Calculated properties

With HSE06, we obtain for Li2CeMgSe4 in P2/m, #10 a theoretical electronic band gap of 1.67 eV.

Calculations on rhombohedral MoS2(0001) on a SrF2(111) substrate with r2SCAN+rVV10 with HSE06 band edges yield a valence band offset ΔEv (positive if lower in SrF2) of 3.84 eV and a conduction band offset ΔEc (positive if lower in SrF2) of -3.82 eV.

With SCAN0, we obtain for YSc2InN4 in Pmm2, #25 (under biaxial strain of +2% in the (010) plane) a theoretical electronic band gap of 2.74 eV.

With r²SCAN, we obtain for EuNb2O6 in Pnma, #62 a number of 5d electrons per europium atom in filled states of 0.9, a centre of gravity of the occupied Eu 5d states with respect to the top of the valence band of -5.89 eV, a number of 4f electrons per europium atom in filled states of 6.7, a centre of gravity of the occupied Eu 4f states with respect to the top of the valence band of -0.29 eV, a number of 4d electrons per niobium atom in filled states of 2.5 and a centre of gravity of the occupied Nb 4d states with respect to the top of the valence band of -6.68 eV.

With MACE-MPA-0+D3(BJ) (machine-learned potential), we obtain for BeZn5S4Se2 in P3m1, #156 a softest optical mode frequency at q = 0 (negative if unstable) of 39.18 cm⁻¹.

Calculations on the I vacancy (VI) in laurionite-type lead iodide hydroxide with r2SCAN with HSE06 band edges yield a charge-state transition level (+/0) referenced to the VBM of 2.87 eV and a charge-state transition level (+/0) under the CBM of 0.82 eV.

Calculations on CdZnTe2(100) [zincblende (110)] on a GaSb(110) substrate with r2SCAN+rVV10 (remark: not checked against measurements) yield a valence band offset ΔEv (positive if lower in GaSb) of -0.63 eV and a conduction band offset ΔEc (positive if lower in GaSb) of 0.19 eV.

Calculations on a Mg3Hf2TiPt6(103) slab in I4/mmm, #139 with r²SCAN yield a work function of 3.96 eV.

Calculations on YCu8Zn3 in P3m1 with r²SCAN yield a L* (CIELAB colour) of 85, a color coordinate a* of 2, a yellowness (b*) of 6 and a chroma C* of 6.

With PET-OMat-S (machine-learned potential), we obtain for MnCoPtGa in F-43m, #216 an isotropic shear modulus μ (Hill approximation) of 57.44 GPa, an E_Hill of 154.4 GPa, a single-crystal elastic constant C11 of 196.9 GPa, a single-crystal elastic constant C12 of 149.6 GPa, a single-crystal elastic constant C44 of 102.5 GPa and a Poisson's ratio (Voigt–Reuss–Hill average) of 0.344.

With PET-OMAD-S (machine-learned potential), we obtain for MoAlSb in I4mm, #107 a softest optical mode frequency at q = 0 (negative if unstable) of 182.7 cm⁻¹.

With r²SCAN, we obtain for LiSr4B3N6 in Im-3m a bulk modulus K of 79 GPa.

Calculations on Cu2InGaTe2Se2 in C2 with r2SCAN+rVV10 yield a vibrational contribution to the free energy at 50 K of 24 meV/atom, a vibrational contribution to the free energy at 100 K of 18 meV/atom, a vibrational contribution to the free energy at 200 K of -7 meV/atom, a vibrational contribution to the free energy at 298 K of -43 meV/atom, a vibrational contribution to the free energy at 600 K of -197 meV/atom and a vibrational contribution to the free energy at 1000 K of -461 meV/atom.

Calculations on Li2InGaSe4 in I-4, #82 with r2SCAN+rVV10 shifted to the HSE06 gap yield a n(E ⊥ c) at 589 nm of 2.47 and a refractive index at 589 nm for light polarized along c of 2.50.

Calculations on BaBi2F12 in P1 with r2SCAN+rVV10 yield an E_hull of 38 meV/atom, a crystal binding energy relative to isolated atoms of 3.70 eV atom⁻¹, a mass per unit volume of 5.64 g cm⁻³ and a formation energy with SOC of -2.430 eV atom⁻¹.

Calculations on amorphous silicon-carbon (67 at.% Si and 33 at.% C, mass density 2.376 g cm⁻³) with r2SCAN+rVV10 (remark: a learned potential made the glass; this method failed its lab check; its conductivities tend to be low) yield a harmonic (Allen-Feldman) thermal conductivity at 600 K of 0.938 W m⁻¹ K⁻¹.

Calculations on NiZrSnO6 in Pna2_1, #33 with r2SCAN+U+rVV10 yield an enthalpy of formation of -2.06 eV atom⁻¹.

With r²SCAN, we obtain for NiGaSi in P4/nmm, #129 an unscreened intraband plasma energy of 7.23 eV, an unscreened plasma energy (minimum over polarisation directions) of 6.68 eV, a lowest plasmon energy of 17.52 eV, a plasmonic figure of merit −ε′/ε″ at 633 nm of 0.05, a solar absorptance of an opaque sample of 34 % and a T_vis of a 10 nm film of 40 %.

Calculations on Sc2HfO5 in Cmcm with DD-r2SCANH with spin-orbit coupling yield a DD-r²SCANH Eg(min. direct) − Eg(fundamental) of 0.05 eV.

With r²SCAN, we obtain for WMnIr6 in P4/mmm, #123 a R(450 nm) of 66 %, a R(550 nm) of 65 %, a R(633 nm) of 63 % and a R(650 nm) of 63 %.

Calculations on calcium tungsten oxide (CaWO4) in I4_1/amd, #141 with r²SCAN yield a Froehlich coupling parameter of the electron polaron of 3.41, a polaron binding energy E_pol (electron) of 191 meV, an electron polaron effective mass of 2.5 m_0, a hole Fröhlich coupling constant of 8.56 and an average energy of the polar longitudinal-optic modes of 53 meV.

Calculations on As3AlN3Sb in Cm, #8 with r2SCAN-L yield an enthalpy of formation of 0.24 eV atom⁻¹.

Calculations on LaMn2 in Fd-3m, #227 (at the lattice parameters of LaAl2) with SevenNet-l3i5 (machine-learned potential) yield an isotropic shear modulus μ (Hill approximation) of 3.49 GPa, an E_Hill of 10.08 GPa, a single-crystal elastic constant C11 of 32.03 GPa, a single-crystal elastic constant C12 of 30.31 GPa, a single-crystal elastic constant C44 of 7.96 GPa and a Poisson's ratio (Voigt–Reuss–Hill average) of 0.446.

Calculations on K2Fe2NpO6 in Cm, #8 with HSE06 yield a theoretical electronic band gap of 2.05 eV.

Calculations on SrCu3O4 in Cmmm (at 300 K) with r²SCAN yield a median mean free path of heat-carrying phonons of 15 nm, a median group velocity vg of the heat carriers of 3.1 km/s and a median τ of heat-carrying phonons of 5.0 ps.

Calculations on Mg4PdPt5 in Pmmm, #47 with r²SCAN yield an elastic constant C44 of 81.7 GPa, an elastic constant C55 of 53.0 GPa and an elastic constant C66 of 85.8 GPa.

With r²SCAN, we obtain for Y2SiS in C2/m, #12 a unit-cell parameter a of 5.706 Å, a unit-cell parameter b of 5.706 Å, a lattice parameter c of 5.693 Å, a mass per unit volume of 4.264 g cm⁻³, an average distance from each atom to its closest neighbor of 2.846 Å and an average distance d_avg from S to the 6 nearest atoms of 2.851 Å.

With r²SCAN, we obtain for a GeO2/4H-SiC stack (remark: a learned potential made the glass) a ρ (insulator) of 3.56 g cm⁻³ and an optical dielectric constant of the insulator of 2.55.

Calculations on Ca2U2O7 in P-1 with r2SCAN+U shifted to the HSE06 gap yield a threshold energy for direct absorption of 1 per micrometer of 3.43 eV, a theoretical onset energy in excess of the band gap Eg of 0.61 eV, a threshold energy for direct absorption of 10 per micrometer of 5.33 eV, an absorption coefficient at 589 nm from direct transitions of 0.00 per μm and a limiting efficiency of a 0.5-micrometre-thick solar cell based on the direct absorption spectrum of 1.9 %.

With MACE-MPA-0 (machine-learned potential), we obtain for Zr3Ti3N in P1 (at 3 GPa) an atomic volume of 17.7 Å³ per atom.

With r²SCAN, we obtain for TaWMo2 in C2/m, #12 an atomic volume of 16.2 Å³ per atom.

Calculations on P-4m2 AlInP2(100) [zincblende (110)] on I-42d CuInSe2(110) with r2SCAN+rVV10 (remark: not checked against measurements) yield a valence band offset ΔEv (positive if lower in CuInSe2) of -0.65 eV and a conduction band offset ΔEc (positive if lower in CuInSe2) of 1.14 eV.